First-principles data

cubic NiCuBe2 in Fm-3m by r2SCAN → cell volume per atom 9.1 Å3/atom